Calculated properties

PET-OMat-S (machine-learned potential) run on orthorhombic Li5NBr2 (Immm), under +3.38% shear between [010] and [100] finished: lowest zone-centre optic mode frequency (negative when imaginary) = 76.65 1/cm
PBEsol run on rhombohedral Al2InSc2N5 (R-3m), biaxially strained by -3.6% in the (0001) plane finished: lowest zone-centre optic mode frequency (negative when imaginary) = 105.9 1/cm, average lattice thermal conductivity at 300 K = 21.46 W m⁻¹ K⁻¹, lattice contribution to the thermal conductivity normal to the c axis at 300 K = 26.75 W m⁻¹ K⁻¹, phonon thermal conductivity along the c-axis at 300 K = 10.88 W m⁻¹ K⁻¹, κl,avg (300 K, no isotope scattering) = 21.48 W m⁻¹ K⁻¹
r2SCAN run on orthorhombic PtTa (Pmma), uniaxial strain ε = -2% along [001] finished: lowest zone-centre optic mode frequency (negative when imaginary) = 56.48 1/cm
PET-MAD-S 1.6 (machine-learned potential) run on tetragonal HfBaN2 (P4/nmm) finished: lowest zone-centre optic mode frequency (negative when imaginary) = 73.71 1/cm
r2SCAN run on hexagonal Hf2SiO (P63/mmc) finished: lowest zone-centre optic mode frequency (negative when imaginary) = 60.61 1/cm
SevenNet-0+D3(BJ) (machine-learned potential) run on rhombohedral In4HgAs4S (R3m) finished: lowest zone-centre optic mode frequency (negative when imaginary) = 22.15 1/cm
PET-OMat-S (machine-learned potential) run on Ca2ZnO3 (Cmc21) finished: lowest zone-centre optic mode frequency (negative when imaginary) = 127.4 1/cm, average lattice thermal conductivity at 300 K = 9.853 W m⁻¹ K⁻¹, κl,avg (300 K, no isotope scattering) = 10.01 W m⁻¹ K⁻¹
PBEsol run on monoclinic AgNiCo2 (P21/m) finished: lowest zone-centre optic mode frequency (negative when imaginary) = 62.10 1/cm
EAM (force field) run on W5Ag (Cmmm), -1% biaxial strain in the (001) plane finished: lowest zone-centre optic mode frequency (negative when imaginary) = 115.1 1/cm
HSE06 run on C54 TiSi2 finished: lowest zone-centre optic mode frequency (negative when imaginary) = 195.2 1/cm
PBEsol run on tetragonal NiRh2MgC (P4/mmm) finished: lowest zone-centre optic mode frequency (negative when imaginary) = 114.9 1/cm
PET-OMat-S (machine-learned potential) run on YCuSi (P4/nmm) finished: lowest zone-centre optic mode frequency (negative when imaginary) = 113.2 1/cm
PBEsol run on monoclinic MoK2O2S2 (C2/c) finished: lowest zone-centre optic mode frequency (negative when imaginary) = 39.66 1/cm
PBEsol run on hexagonal PtBaTe (P-6m2) finished: lowest zone-centre optic mode frequency (negative when imaginary) = 43.95 1/cm
r2SCAN run on AgCuZnGeSe4 (I-4) finished: lowest zone-centre optic mode frequency (negative when imaginary) = 41.89 1/cm, average lattice thermal conductivity at 300 K = 1.914 W m⁻¹ K⁻¹, lattice contribution to the thermal conductivity normal to the c axis at 300 K = 1.938 W m⁻¹ K⁻¹, phonon thermal conductivity along the c-axis at 300 K = 1.867 W m⁻¹ K⁻¹, κl,avg (300 K, no isotope scattering) = 1.925 W m⁻¹ K⁻¹
MACE-MPA-0 (machine-learned potential) run on Ba4PtP (P2/m), +1% biaxial strain in the (010) plane finished: lowest zone-centre optic mode frequency (negative when imaginary) = 43.73 1/cm
MACE-MPA-0 (machine-learned potential) run on rhombohedral ZrBi2CaO6 (R-3) finished: lowest zone-centre optic mode frequency (negative when imaginary) = 79.41 1/cm
r2SCAN run on cubic TaKF6 (Fm-3m), cell parameters taken from RbTaF6 finished: lowest zone-centre optic mode frequency (negative when imaginary) = 47.16 1/cm, average high-frequency dielectric constant = 1.609, static refractive index n(0) averaged over directions = 1.268, optical birefringence (extraordinary minus ordinary) = 0.000
SevenNet-l3i5 (machine-learned potential) run on tetragonal PbLiTeF (P4/nmm) finished: lowest zone-centre optic mode frequency (negative when imaginary) = -30.04 1/cm
PBEsol run on rhombohedral ZnTa2C (R3m) finished: lowest zone-centre optic mode frequency (negative when imaginary) = 110.0 1/cm
SevenNet-0 (machine-learned potential) run on cubic perovskite FeSrO3, (110)-plane biaxial strain: +3%, cell clamped out of plane finished: lowest zone-centre optic mode frequency (negative when imaginary) = 82.55 1/cm
optB88-vdW run on SrFeRhP2 (I-4m2) finished: lowest zone-centre optic mode frequency (negative when imaginary) = 101.8 1/cm
PBE0 run on hexagonal GaN, biaxially strained by +2% in the (10-10) plane finished: lowest zone-centre optic mode frequency (negative when imaginary) = 144.2 1/cm
r2SCAN run on rhombohedral TaLaBa2O6 (R-3), biaxially strained by -1.2% in the (10-10) plane finished: lowest zone-centre optic mode frequency (negative when imaginary) = 58.20 1/cm
r2SCAN run on hexagonal GaInBP3 (P63mc), biaxially strained by -3% in the (0001) plane finished: lowest zone-centre optic mode frequency (negative when imaginary) = 40.85 1/cm
PBEsol run on GaAlInB2N5 (Cm) finished: lowest zone-centre optic mode frequency (negative when imaginary) = 116.3 1/cm, average high-frequency dielectric constant = 5.960, static refractive index n(0) averaged over directions = 2.441
SG4 run on trigonal NaCsPH (P3m1), pressurized to 1 GPa finished: lowest zone-centre optic mode frequency (negative when imaginary) = 98.05 1/cm, average high-frequency dielectric constant = 5.014, static refractive index n(0) averaged over directions = 2.239
PBEsol run on monoclinic AgRbI2O6 (Pm), cell parameters taken from RbKI2O6 finished: lowest zone-centre optic mode frequency (negative when imaginary) = -48.83 1/cm, average high-frequency dielectric constant = 4.460, static refractive index n(0) averaged over directions = 2.112
PET-MAD-S 1.6 (machine-learned potential) run on rhombohedral Ba2TlKBr6 (R3) finished: lowest zone-centre optic mode frequency (negative when imaginary) = 30.33 1/cm
r2SCAN run on monoclinic SnMgO3 (P21/m), uniaxial strain ε = -2.4% along [010] finished: lowest zone-centre optic mode frequency (negative when imaginary) = 94.24 1/cm
r²SCAN+D3(BJ) run on trigonal SnTlSe3 (P-31m) finished: lowest zone-centre optic mode frequency (negative when imaginary) = 26.35 1/cm
PBEsol run on tetragonal Mg4CsPAs2 (P4/mmm) finished: lowest zone-centre optic mode frequency (negative when imaginary) = 40.53 1/cm